First-principles data

## K₂CdSnI₆ in R3
r2SCAN results
unit-cell volume (hexagonal axes, 30 atoms): 1286 Å³
volume per atom: 42.86 Å³

## CaSr₂InO in P4/mmm
LDA results
cell volume: 123.2 Å³
number of atoms in the cell: 5

## Ti₂VMo₂ in R-3m
PBEsol results
unit cell volume (hexagonal axes, 15 atoms): 224.5 Å³

## TaCd₂ in Cmmm
PBEsol results
unit cell volume (Z = 4): 225.5 Å³

## Cu₂Co₈Ni in C2/m
r2SCAN results
unit cell volume (Z = 2): 239.9 Å³

## In₂O₃ (indium(III) oxide) in Pnnm
PET-MAD-S 1.6 (machine-learned potential) results
cell volume V: 178.6 Å³
number of formula units Z: 2
volume per atom: 17.86 Å³

## KRbSr2Bi2 in P4mm
r2SCAN results
volume of the conventional unit cell: 282.9 Å³
number of formula units Z: 1

## alpha-aluminum
PBEsol results
unit-cell volume: 64.96 Å³
number of atoms in the cell: 4

## CaCN₂ (calcium cyanamide) in P6₃/mmc
r2SCAN results
unit cell volume: 116.6 Å³
number of atoms in the cell: 8

## chalcopyrite magnesium silicon phosphide
PBEsol results
unit cell volume: 331.1 Å³
number of atoms in the cell: 16

## LaAgF₄ in P4/mmm
SevenNet-0 (machine-learned potential) results
unit-cell volume: 100.5 Å³
number of formula units Z: 1

## RbSnGeSiP₃ in Cmc2₁
r2SCAN+rVV10 results
unit cell volume: 730.2 Å³
number of atoms in the cell: 28

## TlMn₂S₄ in P2/m
HSEsol results
conventional cell volume: 158.4 Å³
number of atoms in the cell: 7

## BaPtS in P6₃/mmc
r2SCAN results
cell volume: 142.2 Å³
number of atoms in the cell: 6
volume per atom: 23.70 Å³

## EuYN2 in P4/nmm
r2SCAN results
unit cell volume (Z = 2): 122.5 Å³

## TaNbTe8 in P422
PBEsol results
unit-cell volume (10 atoms): 299.4 Å³

## Th₃B₂C₃ in P2/m
r2SCAN results
volume of the unit cell: 129.5 Å³
number of formula units Z: 1

## Cs₃Ti₈O₁₆ in Cm
r2SCAN results
cell volume: 881.8 Å³
number of formula units Z: 2
volume per atom: 16.33 Å³

## ScMo₂N₄ in Pnnm
r2SCAN results
cell volume V (Z = 2): 158.1 Å³

## LaAlO₃ (LAO) in I4/mcm
PBE results
volume of the unit cell (20 atoms): 221.9 Å³

## Cu2Se in Cmcm
SevenNet-l3i5 (machine-learned potential) results
cell volume V (Z = 4): 221.4 Å³

## Mo₃P (trimolybdenum phosphide) in Pm-3n
PBEsol results
conventional cell volume (8 atoms): 112.3 Å³
volume per atom: 14.04 Å³

## Tl₂SnO₃ in Pnma
HSE06 results
volume of the unit cell (24 atoms): 432.0 Å³

## Ca₃EuN₂H₂ in R-3m
r2SCAN results
unit-cell volume (hexagonal axes): 394.8 Å³
number of atoms in the cell: 24

## Ti₅Ru in P4/mmm
AM05 results
unit cell volume: 94.75 Å³
number of atoms in the cell: 6

## Sr₂La₂Sc₆Ru₂Sn₄N in P4/mmm
r2SCAN results
unit cell volume (Z = 1): 421.1 Å³

## La₂NiC₂ in I4/mmm
HSE06 results
conventional cell volume: 186.8 Å³
number of atoms in the cell: 10

## MnS (manganese(II) sulfide) in Fm-3m
LDA results
cell volume: 110.3 Å³
number of atoms in the cell: 8

## AlAsSiS in P3m1
r2SCAN+D3(BJ) results
volume of the unit cell: 89.86 Å³
number of atoms in the cell: 4

## BaKNiF6 in P312
PBEsol results
cell volume: 152.8 Å³
number of atoms in the cell: 9

## InN (indium(III) nitride) in F-43m
LDA results
unit cell volume: 122.8 Å³
number of atoms in the cell: 8

## Zn₃InAlO₆ in R3m
SevenNet-0 (machine-learned potential) results
unit-cell volume (hexagonal axes, Z = 3): 395.0 Å³